Within r2SCAN+U, CoSc2TiO6 [R3] is found to have a total magnetic moment of 0.00 μB/formula unit.
Within r²SCAN, Zr3Ti2Cu3 [Immm] is found to have a total magnetic moment of 0.46 μB/formula unit.
Within r²SCAN, Zn7Hf6 [No. 166] is found to have a total magnetic moment of 0.00 μB/formula unit.
Nb2FeCo3 [P63/mmc] was studied in r²SCAN (remark: other calculations of this phase find no net moment), where its total magnetic moment equals 7.37 μB/formula unit.
Within r2SCAN+U, nickel selenate [No. 63] is found to have a total magnetic moment of 0.00 μB/formula unit.
Si5P6H14 [No. 199] was studied in r²SCAN, where its total magnetic moment equals 0.00 μB/formula unit.
Within r2SCAN+rVV10, Bi2Cd [No. 58] is found to have a total magnetic moment of 0.00 μB/formula unit.
Pb2CsI5 [No. 65] was studied in r2SCAN+rVV10, where its total magnetic moment equals 0.00 μB/formula unit.